Computed values

Within DFT (PBE), CoPt2NiSi2 (R-3m) (remark: another spin order may be lower) is found to have a magnetic moment of 1.82 μB per formula unit.
Within r2SCAN+rVV10, GdBrCl2 (Cm) is found to have a magnetic moment of 0.00 μB per formula unit.
Ba5BiC6H6TeIF10 (P3) was studied in rev-vdW-DF2, where its magnetic moment equals 0.00 μB per formula unit.
Na2AgGdBr6 (R-3) was studied in r2SCAN+rVV10 (remark: the magnetic order is undecided), where its magnetic moment equals 7.0 μB per formula unit.
Sn3Mg5K2 (I4/mmm) was studied in DFT (r2SCAN), where its magnetic moment equals 0.00 μB per formula unit.
CeLaBr6 (P-6) was studied in PBE+D3, where its magnetic moment equals 1.00 μB per formula unit.
Within DFT (PBE), scheelite ReNaO4 is found to have a magnetic moment of 0.00 μB per formula unit.
GaZnMn6N2 (Fm-3m) was studied in DFT (r2SCAN) (remark: the magnetic order is undecided), where its magnetic moment equals 0.00 μB per formula unit.
Within DFT (r2SCAN), AlTa2B2 (Pmmn) is found to have a magnetic moment of 0.00 μB per formula unit.
Within B3LYP, γ-Ni2SiO4 is found to have a magnetic moment of 0.00 μB per formula unit.
InWOF2 (P4/mmm) was studied in r2SCAN+U, where its magnetic moment equals 0.00 μB per formula unit.
Within r2SCAN+rVV10, Hf20CsHTe8 (Pm) is found to have a magnetic moment of 0.00 μB per formula unit.
Ag3Mn2O8 (C2/m) was studied in DFT (r2SCAN), where its magnetic moment equals 1.00 μB per formula unit.
Sn2VTi2S10 (C2/m) was studied in rVV10 (remark: another spin order may be lower), where its magnetic moment equals 1.01 μB per formula unit.
Within DFT (r2SCAN), Ti3Cu2TlRb3Se8 (R-3m) (remark: the magnetic order is undecided) is found to have a magnetic moment of 2.00 μB per formula unit.
Within r2SCAN+U, V2Mn2BaO8 (I41/acd) is found to have a magnetic moment of 0.00 μB per formula unit.
Within DFT (r2SCAN), Mn2RbCsO3 (Pnma) is found to have a magnetic moment of 0.00 μB per formula unit.
double perovskite IrCaBa2O6 was studied in DFT (r2SCAN), where its magnetic moment equals 0.00 μB per formula unit.
Pb2K2O3 (I213) was studied in DFT (r2SCAN), where its magnetic moment equals 0.00 μB per formula unit.
Within r2SCAN+rVV10, perovskite CuKF3 (I4/mcm) is found to have a magnetic moment of 0.00 μB per formula unit.
Within DFT (r2SCAN), RuY8 (P-62m) is found to have a magnetic moment of 0.00 μB per formula unit.
Within revPBE, AgGdGe (P-62m) (remark: in its own antiferromagnetic order) is found to have a magnetic moment of 0.00 μB per formula unit.
Within r2SCAN+rVV10, Al2HfS4 (P-3m1) is found to have a magnetic moment of 0.00 μB per formula unit.
Within r2SCAN+rVV10, BiAgCu (P1) is found to have a magnetic moment of 0.00 μB per formula unit.
CuPd4Fe3 (P4/mmm) was studied in DFT (r2SCAN), where its magnetic moment equals 11.03 μB per formula unit.
CuMnP2O7 (C2) was studied in r2SCAN+U, where its magnetic moment equals 0.00 μB per formula unit.
Within DFT-LDA, VHfO4 (R-3m) (remark: another spin order may be lower) is found to have a magnetic moment of 1.00 μB per formula unit.
Within r2SCAN+U, Ni2Ac2O5 (Pbam) is found to have a magnetic moment of 0.00 μB per formula unit.
BeK2GeTe4 (I-42m) was studied in r2SCAN+rVV10, where its magnetic moment equals 0.00 μB per formula unit.
Within DFT (r2SCAN), SnBeCu2Te4 (I-42m) is found to have a magnetic moment of 0.00 μB per formula unit.
Within TASK, FeCr2SnO6 (R3) (remark: another spin order may be lower) is found to have a magnetic moment of 2.0 μB per formula unit.
Within DFT (r2SCAN), AlCa4Si3 (P-1) is found to have a magnetic moment of 0.00 μB per formula unit.